Calculations on CdAl4Sb4S (R3m, #160) with HSE06 with spin–orbit coupling yield an equilibrium electron-hole pair density of the undoped crystal at 600 K of 1.9e+14 cm^-3 and an equilibrium electron-hole pair density of the undoped crystal at 900 K of 1.6e+16 cm^-3.
With HSE06 with spin–orbit coupling, we obtain for BaZnPb (P63/mmc) an equilibrium electron-hole pair density of the undoped crystal at 300 K of 1.6e+20 cm^-3, an equilibrium electron-hole pair density of the undoped crystal at 600 K of 1.9e+20 cm^-3 and an equilibrium electron-hole pair density of the undoped crystal at 900 K of 2.5e+20 cm^-3.